Pa-3 MgSe2(100) deposited on P3_121 tellurium(10-10); r2SCAN+rVV10 with HSE06 band edges; VBO (MgSe2 relative to Te): -1.05 eV; CBO (MgSe2 relative to Te): 1.20 eV